| crystal | symmetry | system | method | result |
|---|---|---|---|---|
| Ca₂MnCl₆ | C2/m | transition: Curie | r²SCAN+U fit to orders, mean field | MFA Curie temperature from a fit to different magnetic orderings 13 K |
| MgIr₃ | Imm2 | - | r²SCAN | volume 14.4 Å³ per atom |